First-principles data

Hf4In2Na3N8F (P-3m1) was studied in r2SCAN, harmonic, at constant volume, where its harmonic heat capacity at 298 K by r2SCAN equals 362 J/(mol K). Within r²SCAN, Sc2YN3 (P-3m1) is found to have an entropy at 298.15 K of 102.84 J/(mol K). Within r²SCAN, Lu5Ge3O (P63/mcm) is found to have an energy above hull of 0.0 meV/atom, a cohesive energy of 5.47 eV/atom, a states at Fermi level of 0.29 per eV per atom, an unenhanced Sommerfeld coefficient of 6.12 mJ/(mol K²) and a density of 10.44 g/cm³. Ga9In2Ag (P4/mmm) was studied in r²SCAN, where its energy above hull equals 137 meV/atom, its cohesive energy equals 2.65 eV/atom, its states at Fermi level equals 0.38 per eV per atom, its unenhanced Sommerfeld coefficient equals 10.8 mJ/(mol K²) and its density equals 6.78 g/cm³.